{"compound": "RbK2Cu3Sb2", "space_group": "R-3m", "method": "DFT (LDA)", "electron band mass [m0]": 0.39}
{"compound": "Ca3PbSe4", "space_group": "P4/mmm", "method": "sX-LDA", "calculated band-gap energy [eV]": 1.37}
{"compound": "CuZnF6", "space_group": "P-31c", "method": "DFT-r2SCAN", "mean Bader effective charge QB of Cu [e]": 1.83, "mean Bader effective charge QB of Zn [e]": 1.69, "mean Bader effective charge QB of F [e]": -0.59}
{"compound": "CuMnO2", "space_group": "P-1", "system": "biaxially strained by +1% in the (001) plane", "method": "DFT-PBEsol", "remark": "doubtful", "reciprocal of the direction-averaged inverse hole effective mass [m0]": 2.532}